Computed values

Compound & Symmetry & System & Method & Remark & Result & experimental value \\
\hline
palmierite-type Nb$_2$Ba$_3$O$_8$ & - & - & G0W0 with the Bethe-Salpeter equation (from r2SCAN) & - & calculated optical gap E$_{opt}$ from G_0W_0 plus the Bethe-Salpeter equation 5.82 eV; G0W0-BSE energy of the first direct exciton 5.91 eV; calculated exciton binding energy E$_b$ accounted for in the optical band gap 0.89 eV & - \\
GaTi$_2$Ge$_3$ & Amm2 & - & r²SCAN & - & mean formation energy of a set of vacancies 1.31 eV & - \\
MoTa$_4$C$_4$ & I4/m & - & r²SCAN & - & elastic shear modulus 195 GPa; tensile modulus 479 GPa & - \\
gamma-CaP$_2$O$_6$ & Cc & - & r²SCAN & - & index of refraction (polarization at polar angle 5° from z, azimuth 180° from x) 1.577; index of refraction (polarization at polar angle 85° from z, azimuth 0° from x) 1.581; n (E ∥ b) 1.589 & CaP2O6 (phase not stated): refractive index 1.595 (at 589 nm, in the basal plane, uniaxial form) \\
CoSe & - & two-dimensional structure, parallel bilayer, Se-on-Se stacking & rVV10 & - & work function φ 4.55 eV & - \\
ordered La$_2$Se$_{0.5}$S$_{2.5}$ & Immm & - & r2SCAN+rVV10 & without LO-TO splitting & top zone-centre optical mode 311 cm⁻¹ & - \\
ordered FeSe$_{0.5}$S$_{0.5}$ & P4mm & - & r2SCAN+rVV10 & - & root-mean-square displacement of Fe along one axis at 298 K 0.111 Å; root-mean-square displacement of Se along one axis at 298 K 0.111 Å; root-mean-square displacement of S along one axis at 298 K 0.111 Å & - \\
PdNi2Ge2Si & P4mm & - & GGA-PBEsol & - & second-order elastic constant C$_{33}$ 277.7 GPa; second-order elastic constant C$_{44}$ 49.04 GPa; Poisson's ratio (Voigt–Reuss–Hill average) 0.352; v$_L$ (polycrystal) 5.180 km s⁻¹; speed of sound (shear waves, polycrystal) 2.476 km s⁻¹; Debye characteristic temperature from elastic data 346.0 K & - \\
IrNi$_2$Te$_6$ & C2/m & - & r2SCAN+rVV10 & - & ω$_p$ 3.31 eV; rms electron group velocity at E$_F$ 5.55 ×10⁵ m/s; product of resistivity and mean free path 27.6 ×10⁻¹⁶ Ω m²; plasma frequency along the direction where it is lowest 2.67 eV; Drude plasma energy (maximum over directions) 3.60 eV; resistivity–mean free path product along the best axis 23.6 ×10⁻¹⁶ Ω m² & - \\
VFe4Pt5 & P4/mmm & - & r²SCAN & - & maximum local spin magnetic moment μ$_{spin}$ within a sphere 3.28 μB & - \\
amorphous Ta74Si18Ge8 oxide & - & - & r2SCAN+rVV10 & a learned potential made the glass & electronic dielectric constant 3.66; total static dielectric constant 13.1 & - \\
Sr2PtZn & R3m & - & GGA-PBEsol & - & (ρλ)_avg over directions 21.41 10⁻¹⁶ Ω m²; product of resistivity and electron mean free path in the ab plane 21.68 10⁻¹⁶ Ω m²; (ρλ)_c 20.90 10⁻¹⁶ Ω m²; Poisson's ratio (Voigt–Reuss–Hill average) 0.328; v$_L$ (polycrystal) 2.697 km s⁻¹; speed of sound (shear waves, polycrystal) 1.363 km s⁻¹ & - \\
MgCaAsH & P4/nmm & - & rMGGAC & - & calculated minimum direct band gap 2.099 eV & - \\
Co0.5Sc0.5Pt3 & Pm-3m & random alloy & r²SCAN & - & atomic volume 15.2 Å3/atom & - \\
NiY$_2$Si$_2$ & C2/m & - & r²SCAN & - & bulk modulus K 103 GPa & - \\
FeLi$_2$P$_2$O$_7$ & C2/c & - & r2SCAN+U & - & net magnetization 0.00 μB/atom & - \\
CrRaF$_4$ & I4/mcm & - & r2SCAN+U & - & electron band mass 0.64 mₑ & - \\
C$_{12}$H$_{10}$O$_2$PbS$_2$ & P2$_1$/c & (101) surface, top layer H, then a half layer of H$_4$C$_2$O$_2$, 2 C and H, from the bulk band edges & HSE & - & surface electron affinity 3.49 eV & - \\
Ga$_2$In$_6$PtO$_8$ & Fm$\bar{3}$m & conduction electrons & HSE06+SOC & - & absolute Seebeck coefficient S(T = 600 K) at doping level N = 1e+18 cm⁻³ -354 uV/K; absolute Seebeck coefficient S(T = 600 K) at doping level N = 1e+19 cm⁻³ -172 uV/K; absolute Seebeck coefficient S(T = 600 K) at doping level N = 1e+20 cm⁻³ -54 uV/K & - \\
cubic AlN & F$\bar{4}$3m & - & r²SCAN & - & bulk modulus K 210 GPa & AlN (P63mc): bulk modulus 201 GPa (ceramic, hot pressed, 1% porosity) \\
AlH$_3$ & Cmcm & - & r²SCAN & - & ε(0) 8.5 & - \\
Al$_2$Na$_7$Sb$_5$ & P2$_1$/m & - & r2SCAN+rVV10 & - & ΔE$_{hull}$ 0.0 meV per atom; cohesive energy per atom 2.61 eV atom⁻¹; ρ 3.67 g cm⁻³; heat of formation with spin-orbit effects included -0.508 eV atom⁻¹ & Al2Na7Sb5 (monoclinic): density 3.6 g/cm³ (calculated from X-ray cell) \\
In$_4$CuLa$_5$ & P4/mmm & - & r²SCAN & - & ω$_p$ 3.19 eV; rms electron group velocity at E$_F$ 3.78 ×10⁵ m/s; product of resistivity and mean free path 23.1 ×10⁻¹⁶ Ω m²; plasma frequency along the direction where it is lowest 3.03 eV; Drude plasma energy (maximum over directions) 3.26 eV; resistivity–mean free path product along the best axis 20.9 ×10⁻¹⁶ Ω m² & - \\
Sc2Mn3Si & P63/mmc & - & r²SCAN & - & lightness (L*) 76; redness (a*) 2; CIE 1976 b* coordinate 2; CIELAB chroma C* 3 & - \\